Calculated properties

When Y4Ag2In5 [P2/m] is calculated with DFT-r2SCAN, the states at the Fermi level is 0.69 per eV per atom.